DFT results

CaAg4In2 (R-3m)
functional: r2SCAN
ΔE_hull: 93 meV/atom
cohesive energy E_c: 2.78 eV/atom
density of states at the Fermi energy: 0.35 per eV per atom
bare electronic specific heat coefficient γ: 5.81 mJ/(mol K²)
volumetric mass density: 7.60 g/cm^3